| formula | space group | case | theory | remark | result |
|---|---|---|---|---|---|
| cubic scandia | - | scandium vacancy, Wyckoff position 8a (0, 0, 0) | r²SCAN with HSE06 band edges | - | FWHM at 300 K of the luminescence from electron capture by a centre of charge -2 0.68 eV |
| cubic indium germanate | - | nitrogen incorporated on the oxygen sublattice, Wyckoff position 8a (0.12, 0.12, 0.12) | r²SCAN with HSE06 band edges | further charges may be stable | FWHM at 300 K of the luminescence from electron capture by a centre of charge 0 0.64 eV |
| Si(CN2)2 (silicon dicarbodiimide) | Pn-3m | boron incorporated on the silicon sublattice | hybrid DFT (HSE06) | further charges may be stable; The perfect crystal gains by a distortion that a defect or a carrier set off in another calculation, so it is probably unstable at 0 K, and these numbers are for the undistorted form | FWHM at 300 K of the luminescence from electron capture by a centre of charge 0 0.70 eV |
| CdSiAsP | I212121 | silicon vacancy | r²SCAN with HSE06 band edges | further charges may be stable | PL FWHM (300 K, hole capture, initial charge -3) 0.28 eV |
| TiCu2Se3 | C2/m | selenium vacancy, Wyckoff position 4i (0.42, 0, 0.64) | r²SCAN with HSE06 band edges | - | FWHM at 300 K of the luminescence from electron capture by a centre of charge +2 0.20 eV |
| triclinic silver dimolybdate | - | fluorine incorporated on the oxygen sublattice, Wyckoff position 2i (0.17, 0.05, 0.67) | r²SCAN with HSE06 band edges | further charges may be stable | PL FWHM (300 K, hole capture, initial charge 0) 0.55 eV |
| fluorite calcium fluoride | - | copper interstitial defect | hybrid DFT (HSE06) | - | FWHM at 300 K of the luminescence from electron capture by a centre of charge +2 0.92 eV |
| H-type lanthanum disilicate | P-1 | oxygen vacancy, Wyckoff position 2i (0.06, 0.98, 0.15) | hybrid DFT (HSE06) | further charges may be stable | FWHM at 300 K of the luminescence from electron capture by a centre of charge +1 0.79 eV |
| zircon-type hafnium silicate | - | titanium incorporated on the silicon sublattice | hybrid DFT (HSE06) | - | PL FWHM (300 K, hole capture, initial charge -1) 0.80 eV |
| La2ZnPtO6 | P21/c | Zn vacancy | r²SCAN with HSE06 band edges | further charges may be stable | FWHM at 300 K of the luminescence from electron capture by a centre of charge -1 0.51 eV |
| RbGaCr2O8 | C2/m | Si on Ga's site | r²SCAN with HSE06 band edges | further charges may be stable | PL FWHM (300 K, hole capture, initial charge 0) 0.63 eV |
| CdCsAsSe3 | P21/c | cesium vacancy | r²SCAN+rVV10 with HSE06 band edges | further charges may be stable | FWHM at 300 K of the luminescence from electron capture by a centre of charge 0 0.33 eV |
| schafarzikite-type MgSb2O4 | - | fluorine incorporated on the oxygen sublattice, 8h position, fractional coordinates 0.13, 0.4, 0 | r²SCAN with HSE06 band edges | - | PL FWHM (300 K, hole capture, initial charge 0) 0.45 eV |
| VNaO2F2 | P21 | oxygen antisite on the fluorine site, Wyckoff position 2a (0.12, 1.0, 0.89) | r²SCAN with HSE06 band edges | - | FWHM at 300 K of the luminescence from electron capture by a centre of charge 0 0.78 eV |
| Sm2O2CN2 | P-3m1 | samarium self-interstitial | r²SCAN with HSE06 band edges | further charges may be stable | PL FWHM (300 K, hole capture, initial charge +2) 0.66 eV |
| CsErCdTe3 | Cmcm | Cd vacancy | r²SCAN+rVV10 with HSE06 band edges | - | FWHM at 300 K of the luminescence from electron capture by a centre of charge -1 0.40 eV |
| YBS3O12 | C2/c | nitrogen incorporated on the oxygen sublattice, frac. coords [0.03, 0.25, 0.88], Wyckoff symbol 8f | r²SCAN with HSE06 band edges | - | FWHM at 300 K of the luminescence from electron capture by a centre of charge 0 0.98 eV |
| β-beryllium oxide | - | cobalt incorporated on the beryllium sublattice | r²SCAN with HSE06 band edges | - | PL FWHM (300 K, hole capture, initial charge -1) 0.83 eV |
| SrBa2TeO6 | R-3 | nitrogen incorporated on the oxygen sublattice | r²SCAN with HSE06 band edges | further charges may be stable | FWHM at 300 K of the luminescence from electron capture by a centre of charge 0 0.66 eV |
| Ca2BiO6As | Cmc21 | oxygen vacancy, 8b site (0.15, 0.5, 0.75) | r²SCAN with HSE06 band edges | further charges may be stable | PL FWHM (300 K, hole capture, initial charge 0) 0.57 eV |
| alpha-quartz SiO2 | P3221 | N on O's site | hybrid DFT (HSE06) | - | FWHM at 300 K of the luminescence from electron capture by a centre of charge 0 0.91 eV |
| PtS2 | R-3m | F on S's site | r²SCAN+rVV10 with HSE06 band edges | - | PL FWHM (300 K, hole capture, initial charge 0) 0.29 eV |
| GaBaF5 | P212121 | magnesium incorporated on the gallium sublattice | r²SCAN with HSE06 band edges | further charges may be stable | FWHM at 300 K of the luminescence from electron capture by a centre of charge 0 0.99 eV |
| α-yttrium fluorosulfide | P4/nmm | yttrium vacancy | r²SCAN with HSE06 band edges | further charges may be stable | FWHM at 300 K of the luminescence from electron capture by a centre of charge -2 0.45 eV |